Task: estimate the PBEsol result for trigonal Ta2CrGe3C6 in P3m1.
Answer: volume of the conventional unit cell (Z = 1) 148.6 Å³